Calculated properties

1T-ZrS2 (P-3m1)
functional: r2SCAN+rVV10
computed minimum direct band gap: 1.80 eV

triclinic C13H8Co2MoO7 (No. 2)
functional: HSE
computed minimum direct band gap: 2.38 eV
computed E_gap with SO coupling: 2.38 eV

cubic Cu3ZnScTe4 (copper zinc scandium telluride) (No. 215)
functional: HSE
computed minimum direct band gap: 2.12 eV

triclinic Na4IrO5 (sodium iridium oxide) (No. 2)
functional: HSE
computed minimum direct band gap: 2.26 eV

Ba2TeSe2 (I4/mmm)
functional: HSE
computed minimum direct band gap: 2.35 eV
computed E_gap with SO coupling: 1.86 eV
computed smallest direct gap including spin–orbit coupling (SOC): 2.15 eV

orthorhombic TlAlSiO4 (No. 62)
functional: HSE
computed minimum direct band gap: 4.87 eV
computed E_gap with SO coupling: 4.62 eV
computed smallest direct gap including spin–orbit coupling (SOC): 4.66 eV

trigonal Cs3Eu2Cl9 (cesium europium chloride) (No. 164)
functional: HSE
computed minimum direct band gap: 2.26 eV

monoclinic C15H20N2O2 (No. 5)
functional: r2SCAN+rVV10
computed minimum direct band gap: 3.25 eV

monoclinic CaSnI4 (calcium tin iodide) (No. 12)
functional: HSE
computed minimum direct band gap: 3.12 eV
volumetric mass density: 4.01 g cm⁻³
energy relative to competing phases: 0 meV atom⁻¹

monoclinic AgHgInBr4 (silver mercury indium bromide) (No. 12)
functional: r2SCAN+rVV10
computed minimum direct band gap: 2.35 eV
computed E_gap with SO coupling: 2.03 eV

B2 cesium auride
functional: B3LYP
computed minimum direct band gap: 2.84 eV

BaNdGaO4 (P212121)
functional: HSE
remark: 4f levels left out
computed minimum direct band gap: 5.49 eV

monoclinic Cs2Hg2Te2S (No. 12)
functional: HSE
computed minimum direct band gap: 1.61 eV
computed E_gap with SO coupling: 1.09 eV
computed smallest direct gap including spin–orbit coupling (SOC): 1.45 eV

orthorhombic Ti3W2O12 (titanium tungsten oxide) (No. 60)
functional: HSE
computed minimum direct band gap: 3.87 eV
computed E_gap with SO coupling: 3.75 eV
volumetric mass density: 4.18 g cm⁻³
energy relative to competing phases: 77 meV atom⁻¹

CaLu2O4 (Pnma)
functional: HSE
computed minimum direct band gap: 5.38 eV
volumetric mass density: 8.11 g cm⁻³
energy relative to competing phases: 45 meV atom⁻¹
expt.: density 8.09 g/cm³ (CaFe2O4 type, single crystal, X-ray diffraction)

orthorhombic C4H8N2O5 (No. 62)
functional: HSE
computed minimum direct band gap: 5.64 eV
computed E_gap with SO coupling: 5.61 eV

triclinic Ag2Cd3(P2O7)2 (No. 2)
functional: HSE
computed minimum direct band gap: 3.89 eV
computed E_gap with SO coupling: 3.66 eV

CoBr2·6H2O (C2/m)
functional: r2SCAN+U+rVV10
computed minimum direct band gap: 3.62 eV

cubic In5S4 (indium sulfide) (No. 205)
functional: r2SCAN+rVV10
computed minimum direct band gap: 0.40 eV

tetragonal RbMnBi intermetallic (No. 129)
functional: r2SCAN+rVV10
computed minimum direct band gap: 0.83 eV
computed E_gap with SO coupling: 0.53 eV

tetragonal Zn2PtO4 (zinc platinum oxide) (No. 91)
functional: HSE
computed minimum direct band gap: 3.53 eV
computed E_gap with SO coupling: 3.49 eV

monoclinic AgAsO4 (No. 15)
functional: HSE
computed minimum direct band gap: 2.79 eV
computed E_gap with SO coupling: 2.80 eV

orthorhombic Ca2BiO2(AsO4) (No. 36)
functional: r2SCANh
computed minimum direct band gap: 4.56 eV
computed E_gap with SO coupling: 4.15 eV
volumetric mass density: 5.22 g cm⁻³
energy relative to competing phases: -26 meV atom⁻¹

tetragonal MgAl2GeN4 (No. 121)
functional: HSE
computed minimum direct band gap: 4.71 eV

BiGaO3 (R3c)
functional: HSE
computed minimum direct band gap: 4.46 eV

C16H11Cl2NO4 (P-1)
functional: HSE
computed minimum direct band gap: 3.69 eV
computed E_gap with SO coupling: 3.69 eV

triclinic MgCrO4·11H2O (No. 2)
functional: r2SCAN+rVV10
computed minimum direct band gap: 3.44 eV

β-krypton difluoride
functional: HSE
computed minimum direct band gap: 5.04 eV

NaPb2CeS4 (P2/m)
functional: r2SCAN+rVV10
computed minimum direct band gap: 0.87 eV

cubic Ba2Br3Cl (No. 224)
functional: r2SCAN+rVV10
computed minimum direct band gap: 5.27 eV

triclinic sodium lanthanum sulfate (NaLa(SO4)2) (No. 2)
functional: HSE
computed minimum direct band gap: 7.51 eV
computed E_gap with SO coupling: 7.45 eV

triclinic PdP3O9 (No. 2)
functional: r²SCAN
computed minimum direct band gap: 1.15 eV